First-principles data

| formula | space group | case | theory | remark | result | lab value |
|---|---|---|---|---|---|---|
| ordered Hf$_{1.5}$Ti$_{1.5}$Fe$_{2}$Ni | I4/mmm | - | HSE06 | - | E$_{form}$ 0.00 eV per atom | - |
| Co$_{3}$AuSb$_{12}$ | R$\bar{3}$ | - | r²SCAN+rVV10 | - | worst-axis resistivity scaling figure of merit ρ$_{0}$ × λ 33.4 ×10⁻¹⁶ Ω m²; spin polarization of the current 48 % | - |
| Nb2TaV2Al | C2/m | - | mBEEF | - | E$_{form}$ -0.09 eV per atom | - |
| Nb$_{2}$MoCo | P4/mmm | uniaxially strained by +3.6% along [001], zero transverse strain | r²SCAN | without LO-TO splitting | highest Γ-point phonon frequency 234 cm^-1 | - |
| C$_{17}$H$_{15}$IN$_{2}$O | C2 | - | r²SCAN+rVV10 | - | energy above hull (E$_{hull}$) 203 meV atom⁻¹; cohesive energy (E$_{coh}$) 5.06 eV per atom; volumetric mass density 1.76 g/cm^3; ΔH$_{f}$ (incl. SOC) -0.064 eV per atom | - |
| Ba$_{2}$GeAs$_{2}$ | P2$_{1}$/c | S at the As position (S$_{\mathrm{As}}$), 4e site (0.24, 0.6, 0.66) | r²SCAN+rVV10 with HSE06 band edges | further charges may be stable | transition level (-1/+1) above E$_{v}$ 0.61 eV; transition level (-1/+1) below E$_{c}$ 0.30 eV | - |
| KRbCdFCl3 | Imm2 | - | PBEsol | - | electron band mass 0.46 m_0 | - |
| Cu$_{3}$In | P6$_{3}$/mmc | - | PBEsol | - | computed bandgap 0.00 eV | - |
| ScTi2AlN | P4/mmm | - | r²SCAN | metallic, and in good metals electrons carry most of the heat | bulk modulus divided by modulus of rigidity 2.15; longitudinal elastic wave velocity (v$_{l}$) 7.74 km/s; shear-wave speed c$_{s}$ 4.14 km/s; average sound velocity 4.63 km/s; Debye characteristic temperature 560 K; minimum lattice contribution to the thermal conductivity 1.5 W/mK | - |
| wurtzite indium nitride | - | Hf at the In position (Hf$_{\mathrm{In}}$), substituted fraction x = 1/18 | PET-OMat-S (machine-learned potential) | - | ΔE$_{sub}$ -3.67 eV | - |
| Th$_{3}$Si$_{2}$ | P4/mbm | - | r²SCAN+rVV10 | - | cell length a 7.831 Å; cell length c 4.150 Å | a = 7.84, c = 4.152 Å (x-ray diffraction) |
| ScHfZnAl | P4mm | - | r²SCAN | - | worst-axis resistivity scaling figure of merit ρ$_{0}$ × λ 43.5 ×10⁻¹⁶ Ω m²; spin polarization of the current -11 % | - |
| amorphous Si$_{0.84}$Zr$_{0.16}$O$_{0.669}$N$_{0.887}$ | - | - | r²SCAN+rVV10 | a learned potential made the glass | specific mass 3.24 g/cm^3 | - |
| YInTeSe | R3m | - | r²SCAN+rVV10 | - | energy above hull (E$_{hull}$) 79 meV atom⁻¹; cohesive energy (E$_{coh}$) 4.34 eV per atom; volumetric mass density 5.48 g/cm^3; ΔH$_{f}$ (incl. SOC) -1.288 eV per atom | - |
| LiBaInF6 | P-31c | - | r²SCAN | - | electron band mass 0.63 m_0 | - |
| Ag2InF6 | P21/c | - | HSE06 | - | computed bandgap E$_{g}$ for a single spin orientation 4.30 eV | - |
| CaIr$_{3}$Si$_{2}$ | P6/mmm | - | r²SCAN | - | unscreened plasma energy of the conduction electrons 6.38 eV; minimum unscreened plasma energy over polarizations 3.52 eV; lowest plasmon energy 19.25 eV; plasmonic FOM (−Re ε/Im ε) at 633 nm 0.50; solar absorptance of an opaque sample 36 % | - |
| Y$_{3}$CSe | C2/c | - | r²SCAN | - | Bader partial charge averaged over Y sites 1.34 e; Bader partial charge averaged over C sites -2.43 e; Bader partial charge averaged over Se sites -1.59 e | - |
| ordered In$_{0.25}$Ga$_{0.75}$As$_{0.75}$Sb$_{0.25}$ | R3m | neutral Sb monovacancy (V$_{\mathrm{Sb}}$), 32-atom cell, chemical potentials of the pure elements | SevenNet-l3i5 (machine-learned potential) | - | formation energy E$_{f}$ 0.32 eV | - |
| CsK$_{2}$TlI$_{4}$ | P2/m | - | r²SCAN+rVV10 | - | Bader partial charge averaged over Cs sites 0.80 e; Bader partial charge averaged over K sites 0.83 e; Bader partial charge averaged over Tl sites 0.62 e; Bader partial charge averaged over I sites -0.77 e | - |
| barium hafnium sulfide | R$\bar{3}$c | neutral Ba monovacancy (V$_{\mathrm{Ba}}$), cell size N$_{atoms}$ = 30 | HSE06 | doubtful: the moment doesn't fit the electron count, so bands are partly filled on this k-mesh | computed largest spacing between adjacent energy levels near the Fermi level 1.355 eV; computed occupied-unoccupied gap 0.000 eV; total spin magnetic moment of the cell 1 μB; largest on-site spin moment 0.229 μB | - |
| CuAl$_{x}$Ga$_{1-x}$S$_{2}$ (x = 0.875) | I$\bar{4}$2d | disordered solid solution | HSE06 | - | computed band-gap energy (incl. SOC) 2.95 eV; computed E$_{g}$ bowing factor 0.66 eV | - |
| Sn2Ge5C | Cmm2 | -0.8% biaxial strain in the (100) plane | r²SCAN | without LO-TO splitting | highest Γ-point phonon frequency 505 cm^-1 | - |
| potassium beryllium phosphate | Pna2$_{1}$ | O monovacancy (V$_{\mathrm{O}}$), Wyckoff site 4a, (x, y, z) = (0.01, 0.59, 0.01), atomic chemical potentials minimizing the defect formation energy | r²SCAN with HSE06 band edges | further charges may be stable; From another starting structure this defect rearranged the whole cell, so a lower form exists, its energies are upper limits, and its levels may be wrong | defect formation energy E^f for a mid-gap Fermi level 1.26 eV | - |